DFT results

Task: estimate the r²SCAN+rVV10 result for Na₂NpI₆ (space group #148).
Answer: maximum local spin magnetic moment μ_spin within a sphere 3.16 Bohr magnetons

Task: estimate the r²SCAN result for ScMo₂Mn₉ (space group #5).
Answer: maximum local spin magnetic moment μ_spin within a sphere 3.38 Bohr magnetons

Q: What does r²SCAN+U+rVV10 give for CuMn3Cl8 (space group C2/m)?
A: The maximum local spin magnetic moment μ_spin within a sphere is 4.48 Bohr magnetons.

Task: estimate the r²SCAN+rVV10 result for BaSrBi (space group #129).
Answer: maximum local spin magnetic moment μ_spin within a sphere 0.20 Bohr magnetons

Task: estimate the r²SCAN+rVV10 result for Cs₂Pb₂NpS₆ (space group #12).
Answer: maximum local spin magnetic moment μ_spin within a sphere 1.74 Bohr magnetons

Q: What does r²SCAN+U give for Li₂NpO₃ (space group #65)?
A: The maximum local spin magnetic moment μ_spin within a sphere is 2.60 Bohr magnetons.

Q: What does r²SCAN give for Fe₂Co₄Ge₂C (space group #139)?
A: The maximum local spin magnetic moment μ_spin within a sphere is 2.60 Bohr magnetons and the energy of the most stable non-altermagnetic spin configuration with respect to the most stable altermagnetic one is -171 meV per magnetic atom.

Task: estimate the r²SCAN+U result for BiCoPaO5 (space group C2/c).
Answer: maximum local spin magnetic moment μ_spin within a sphere 2.47 Bohr magnetons